| Crystal | Symmetry | Functional | Result |
|---|---|---|---|
| In3AlAs2Sb2 | Pmm2 | PET-OMat-S+D3(BJ) (machine-learned potential) | unit-cell volume (8 atoms) 240.9 Å³ |
| Ca1 N4 Si2 Zn1 | I-4 | r²SCAN+D4 | unit-cell volume 177.8 Å³; number of formula units Z 2 |
| tantalum niobium nitride TaNbN2 | Pmc21 | PET-OMAD-S (machine-learned potential) | unit-cell volume 101.4 Å³; number of formula units Z 2 |
| Mg3Al6Pb2C5 | P-3m1 | r²SCAN+rVV10 | unit-cell volume (Z = 1) 230.7 Å³ |
| Ca2 In4 La1 Si4 Y1 | C2/m | HSE06 hybrid DFT | unit-cell volume 597.8 Å³; number of atoms in the cell 24 |
| Ba2 Lu1 O6 P1 | Fm-3m | SevenNet-l3i5+D3(BJ) (machine-learned potential) | unit-cell volume (40 atoms) 511.9 Å³ |
| Li5AuB6C6 | R-3m | r2SCAN meta-GGA | unit-cell volume (hexagonal axes) 431.5 Å³; number of formula units Z 3 |
| LiCl | F-43m | vdW-DF | unit-cell volume (Z = 4) 179.5 Å³; volume per atom 22.43 Å³ |